Calculations on a Zr_Al-Hᵢ pair in sapphire (Al₂O₃) with r²SCAN yield a metastable (+2/+1) double donor level above the valence band of 4.36 eV and a metastable (+1/0) donor level above the valence band of 2.36 eV.
With r2SCAN with HSE06 band edges, we obtain for Hᵢ in cesium lithium titanium oxide (Cs₃LiTi₇O₁₆) [P1, No. 1] (growth conditions most conducive to defect formation) a midgap formation energy of -0.19 eV.
Calculations on C₁₈H₂₈CoF₆O₆ [P-1, No. 2] with r2SCAN+rVV10 shifted to the HSE06 gap yield a lowest photon energy with direct absorption coefficient α_dir ≥ 1 μm⁻¹ of 4.30 eV, a theoretical blueshift of the absorption onset from the bandgap of 0.54 eV, a lowest photon energy with direct absorption coefficient α_dir ≥ 10 μm⁻¹ of 4.34 eV, an α_direct at λ = 589 nm of 0.00 per μm and an ideal solar cell efficiency for a 0.5 μm thick absorber with direct absorption only of 0.0 %.
Calculations on lithium platinum boride (Li₂Pt₃B) [P4₃32, No. 212] with rev-vdW-DF2 yield a unit cell dimension a of 6.806 Å. In the lab, it shows a = 6.755 Å (filled β-Mn type).
Calculations on indium scandium aluminum nitride (InScAl₃N₅) [R3m, No. 160] (+1.2% axial strain in the [0001] direction) with GGA-PBEsol yield an atomic volume of 12 Å^3/atom.
With r2SCAN+rVV10, we obtain for C₁₇H₁₈N₂OS [P-1, No. 2] a N 2p electron count per atom (filled states) of 3.6, a VBM-referenced center of mass of the occupied N 2p partial DOS of -6.16 eV, a S 3p electron count per atom (filled states) of 4.4 and a VBM-referenced center of mass of the occupied S 3p partial DOS of -1.19 eV.
With r2SCAN+rVV10, we obtain for Ca₆Bi₂AsP [P2₁/c, No. 14] an elastic constant C46 of 0.5 GPa.
With r²SCAN, we obtain for Mo2CrGa [Ama2] a free-carrier plasma frequency of 3.51 eV, an RMS Fermi velocity of 3.43 ×10⁵ m/s, a ρ0 × λ of 14.7 ×10⁻¹⁶ Ω m², a lowest Drude plasma frequency of 3.31 eV, a largest principal plasma frequency of 3.64 eV and a resistivity × MFP along the best axis of 14.0 ×10⁻¹⁶ Ω m².
With r2SCAN+U, we obtain for Fe₃V₂W(PO₄)₆ [R3, No. 146] a VB1–VB2 splitting in the spin channel of the VBM of 0.00 eV and an energy distance to the opposite-spin VBM of 0.35 eV.
Calculations on p-type transport in rubidium praseodymium sulfide (RbPrS₂) [R-3m, No. 166] with r2SCAN + SOC yield a max. power factor/τ (Seebeck magnitude ≥ 100 μV/K, T = 300 K) of 7.1 ×10¹⁰ W/(m K² s).
Calculations on a-Hf₂₃.₂Si₇.₄Al₄.₆O₅₈.₃N₆.₅ with r2SCAN+rVV10 (remark: a learned potential made the glass) yield a density (d) of 7.536 g/cm^3, an E of 138.971 GPa, an average number of nearest neighbors per cation of 5.614, an average distance between bonded atoms of 2.017 Å and a formation energy per atom of -3.266 eV atom⁻¹.
Calculations on La2Y2Pt3 [I213] with r²SCAN yield a mean Bader atomic volume of lanthanum of 22.3 Å3, a mean Bader atomic volume of yttrium of 16.4 Å3 and a mean Bader atomic volume of platinum of 33.7 Å3.
With r²SCAN, we obtain for lithium iron aluminum hydride (LiFeAlH₆) [P6₃, No. 173] a heat of formation of -0.2 eV atom⁻¹.
With r²SCAN, we obtain for YbSi₂O₂N₂ [P1, No. 1] a convex hull distance ΔE_hull of 25 meV atom⁻¹, an atomisation energy per atom of 6.07 eV atom⁻¹, a theoretical density of 5.65 g/cm^3 and a formation energy with SOC of -2.248 eV atom⁻¹.
With r2SCAN+rVV10, we obtain for Pnma GdScO3(100) on P21/c LaTaO4(100) an interfacial work of separation of 1.53 J/m², a shortest film–substrate distance of 2.31 Å and a potential step due to the interface dipole of 0.567 eV.
With r2SCAN+rVV10, we obtain for Ac(NO3)(OH)2 [P21] an effective hole mass parallel to a of 2.3 m_0 and a b-axis hole effective mass of 2.4 m_0.